Computed values

| compound | space group | theory | unit-cell volume [Å³] | number of atoms in the cell |
|---|---|---|---|---|
| aluminum bromide AlBr | #63 | r2SCAN+D4 | 245.0 | 8 |